r²SCAN run on tetragonal NaCdPO4 (I-4, No. 82), -3% equibiaxial strain in (100) finished: total (electronic + ionic) dielectric constant = 5.8
PBEsol run on tetragonal NiAu2Zn (P4mm, No. 99) finished: directionally averaged resistivity–mean free path product = 8.985 10⁻¹⁶ Ω m², ρ0λ within the basal plane = 9.101 10⁻¹⁶ Ω m², ρλ along the c-axis = 8.761 10⁻¹⁶ Ω m², Poisson's ratio (Voigt–Reuss–Hill average) = 0.429, polycrystalline longitudinal sound velocity = 3.664 km/s, polycrystalline transverse sound velocity = 1.288 km/s
r2SCAN with spin–orbit coupling run on tetragonal Ag2SO4 (I-42m, No. 121) finished: electrical conductivity per relaxation time σ/τ of the undoped material at 900 K = 0.0014 ×10¹⁸ per Ω m s
r²SCAN run on IrPTe (P213), (001) surface, 9.0 Å film finished: CBM depth below vacuum = 4.66 eV
r²SCAN run on hexagonal Ca3AuIn3Si2 (P-62m, No. 189) finished: mean imaginary part of the interband dielectric function from 800 to 2500 nm = 21
r²SCAN run on hexagonal LiZnSb (P63mc), 121Sb Mössbauer spectrum finished: antimony isomer shift referenced to InSb = 1.29 mm/s, Mössbauer quadrupole coupling of antimony = -1.10 mm/s, zz component of the Sb electric-field-gradient tensor in its principal axis system = 2.51 ×10²¹ V/m², EFG asymmetry parameter η at the Sb site = 0.00
r²SCAN run on tetragonal Zn2GeS4 (I-42m, No. 121) (remark: signs depend on the cell's orientation) finished: ionic Pockels tensor component r41^ion = -0.61 pm/V, ionic Pockels tensor component r63^ion = -0.34 pm/V
r2SCAN with spin–orbit coupling run on cubic CaPd3Ti4O12 (Im-3, No. 204), electron transport (remark: The undoped crystal's own electrons and holes change the coefficient by 10 μV/K or more up to 10¹⁸ per cm³ at 600 K and up to 10¹⁹ at 900 K, and the second set's often at heavier doping and lower temperature too. Those values hang on the gap, and on giving electrons and holes the same relaxation time. r2SCAN usually makes a gap too narrow. HSE06 gives these bands a gap of 2.12 eV) finished: max. power factor/τ (T = 300 K) = 25 ×10¹⁰ W/(m K² s), max. power factor/τ (T = 600 K) = 56 ×10¹⁰ W/(m K² s), max. power factor/τ (T = 900 K) = 70 ×10¹⁰ W/(m K² s)
r²SCAN run on cubic Fr2TlGdF6 (Fm-3m, No. 225) finished: m*_DOS (electrons) = 28 m₀, CB effective density of states at room temperature = 3.8e+21 cm^-3, E(next same-spin CB) − E(lowest CB) = 0.05 eV, separation between Ec↑ and Ec↓ = 0.09 eV, effective mass of holes = 1.0 m₀, density of states effective mass of holes = 1.5 m₀
r²SCAN run on tetragonal Sc2ZrGa (P4/mmm, No. 123) finished: interband imaginary permittivity ε″ at 3 eV = 11, interband imaginary permittivity ε″ at 5 eV = 6.9
r2SCAN+U+rVV10 run on rhombohedral PbMn3I8 (R-3m, No. 166) finished: size of the spin moment per manganese atom with spin-orbit interaction included = 4.65 μB
r²SCAN run on tetragonal HfZn2In (P4/mmm, No. 123) finished: 5p-projected electron count per In site in the occupied bands = 2.8, EF-referenced center of mass of the occupied In 5p partial DOS = -3.38 eV
r²SCAN run on cubic UGe3 (111) (Pm-3m, No. 221), t_film = 9.6 Å finished: DOS near EF (about ±0.2 eV) = 1.241 states/eV per atom
HSE06 with spin–orbit coupling run on Zn0.5Cd0.5S/Ge heterojunction grown on GaAs(110) finished: valence band step from Ge to Zn0.5Cd0.5S = -2.034 eV, calculated bandgap of Zn0.5Cd0.5S = 2.542 eV, calculated bandgap of Ge = 0.711 eV
r2SCAN with spin–orbit coupling run on ScZr3Ti2 (P-62m) finished: m_orb(Ti) for M ∥ c = -0.010 μB
r2SCAN with spin–orbit coupling run on monoclinic TbS2 (P2_1/c, No. 14) (remark: The undoped crystal's own electrons and holes change the coefficient by 10 μV/K or more up to 10¹⁸ per cm³ at 600 K and up to 10¹⁹ at 900 K, and the second set's often at heavier doping and lower temperature too. Those values hang on the gap, and on giving electrons and holes the same relaxation time. r2SCAN usually makes a gap too narrow. In the DFT code and without spin-orbit coupling, HSE06 gives these bands a gap of 1.06 eV) finished: equilibrium electron-hole pair density of the undoped crystal at 600 K = 1.1e+17 cm^-3, equilibrium electron-hole pair density of the undoped crystal at 900 K = 1.6e+18 cm^-3
rVV10 run on Ca2PbBr6 (C2/m), +1.2% biaxial strain in the (001) plane finished: frequency of the lowest Γ-point optical mode (negative values denote imaginary frequencies) = 14.01 1/cm
HSE06 run on V2Pt3Pd (Cmmm), (100) surface, 7.7 Å film finished: DOS near EF (about ±0.2 eV) = 0.689 states/eV per atom
r²SCAN run on rhombohedral K3Sr3OsO8 (R-3m, No. 166) finished: electronic density of states N(EF) with SO coupling = 0.27 per eV per atom
r²SCAN run on orthorhombic Pd2O3 (Cmmm, No. 65) finished: interband imaginary permittivity ε″ at 0.5 eV = 12, interband imaginary permittivity ε″ at 0.75 eV = 16, interband imaginary permittivity ε″ at 1 eV = 12, interband imaginary permittivity ε″ at 1.25 eV = 14, interband imaginary permittivity ε″ at 1.5 eV = 15, interband imaginary permittivity ε″ at 2 eV = 16
r²SCAN run on tetragonal Y2HfIr4Ga3 (P-4m2, No. 115), Ir-193 Moessbauer spectrometry finished: ⟨δ⟩ relative to Ir metal = 0.81 mm/s
r2SCAN+rVV10 run on orthorhombic CuP4S3Br (Cmce, No. 64) finished: 3d-projected electron count per Cu site in the occupied bands = 9.7, VBM-referenced center of mass of the occupied Cu 3d partial DOS = -1.84 eV, 3p-projected electron count per P site in the occupied bands = 3.2, 3p-projected electron count per S site in the occupied bands = 4.3, 4p-projected electron count per Br site in the occupied bands = 5.6, VBM-referenced center of mass of the occupied Br 4p partial DOS = -2.37 eV
r2SCAN+rVV10 run on monoclinic La4SnSbSe2 (P2/m, No. 10) finished: B0 = 61 GPa
r²SCAN run on tetragonal EuFeOsP2 (I-4m2, No. 119) finished: formation energy = -0.78 eV per atom